DFT results

Task: estimate the r²SCAN result for CsHIF$_7$ (space group P-1, triclinic).
Answer: Cs phonon band center 55 cm^-1, H phonon band center 1510 cm^-1, I phonon band center 207 cm^-1 and F phonon band center 268 cm^-1

Task: estimate the r²SCAN result for HfNi5 (space group F-43m).
Answer: Hf phonon band center 116 cm^-1 and Ni phonon band center 202 cm^-1

Q: What does r2SCAN+rVV10 give for BaLaTe4 (space group C2/m)?
A: The Ba phonon band center is 81 cm^-1, the La phonon band center is 101 cm^-1 and the Te phonon band center is 86 cm^-1.

Task: estimate the r²SCAN result for Co$_2$Nb$_3$Si (space group Fd-3m, cubic).
Answer: Nb phonon band center 156 cm^-1, Co phonon band center 217 cm^-1 and Si phonon band center 337 cm^-1